| Formula | Symmetry | Theory | Result |
|---|---|---|---|
| Sc2Ni2Sn | P4/mbm | PET-OMat-S (machine-learned potential) | volume of the conventional unit cell (Z = 2) 170.8 Å³; volume per atom 17.08 Å³ |
| Ag3ScAl2O6 | C2/m | PBEsol+D3(BJ) | volume of the conventional unit cell (24 atoms) 275.6 Å³ |
| BrI2K2Li | Immm | PBEsol | volume of the conventional unit cell 422.7 Å³; number of formula units Z 2 |
| LaPb2Ru2Si2Y | P-1 | PET-OMat-S (machine-learned potential) | volume of the conventional unit cell (16 atoms) 352.7 Å³ |
| ScIn4N5 | P3m1 | r2SCAN | volume of the conventional unit cell 306.4 Å³; number of atoms in the cell 20 |
| RbAg3Se2 | P-3m1 | AM05 | volume of the conventional unit cell 193.5 Å³; number of atoms in the cell 6 |
| La4OsMo5O24 | P1 | r2SCANh | volume of the conventional unit cell (34 atoms) 510.7 Å³ |
| AlBP2 | Pmn2_1 | revTPSS | volume of the conventional unit cell 125.3 Å³; number of formula units Z 2 |
| H4O4Si | I4_1/a | r2SCAN+rVV10 | volume of the conventional unit cell (Z = 4) 372.2 Å³ |
| lithium gadolinium molybdenum oxide (LiGd2MoO6) | C2/m | r2SCAN+U | volume of the conventional unit cell 238.4 Å³; number of formula units Z 2 |
| Zr-Re-Zn compound Zr2Re3Zn | P6_3/mmc | r2SCAN | volume of the conventional unit cell (12 atoms) 204.1 Å³ |
| magnesium niobate (MgNb2O6) | Amm2 | r2SCAN+D3(BJ) | volume of the conventional unit cell (Z = 2) 302.6 Å³ |